Computed values

formula & symmetry & system & functional & remark & result \\
\hline
Th2CuAuAl6 & P4mm & - & DFT (r2SCAN) & - & unscreened plasma energy of free electrons 2.91 eV; least unscreened plasma energy over polarisations 2.69 eV; lowest plasmon 14.49 eV; plasmonic quality −ε1/ε2 at 633 nm 0.09; sunlight absorbed by an opaque piece 38 %; daylight through a 10 nm film 20 % \\
Ti3Nb2Mn6Zn & P-1 & - & DFT (r2SCAN) & - & states at Fermi level 0.68 per eV per atom \\
GaNaAs4 & Pnma & - & r²SCAN+rVV10 & - & formation energy -0.33 eV/atom \\
columbite-type V2MgO6 & Pbcn & native vanadium interstitial & r²SCAN with HSE06 band edges & further charges may be stable & transition level above valence band (+5/+4) 2.05 eV; transition level below conduction band (+5/+4) 1.51 eV; transition level above valence band (+4/+2) 2.40 eV; transition level below conduction band (+4/+2) 1.16 eV; transition level above valence band (+2/+1) 2.52 eV; transition level below conduction band (+2/+1) 1.04 eV \\
C8H5CrNO3 & P21/c & - & r²SCAN+rVV10 & - & formation energy -0.26 eV/atom \\
BeHgS2 & I-42d & - & a thermal average over PBEsol's bands (fitted to HSE06's, with spin-orbit coupling) & - & holes' conductivity mass on HSE06's bands 0.915 mₑ \\
GaNiLu & Pnma & (201) slab, spin-restricted & DFT (r2SCAN) & - & surface energy 1.58 J/m2 \\
MoYSr2O6 & P2_1/c & - & r²SCAN+U & - & mean spins with what they induce (Mo) 1 μB \\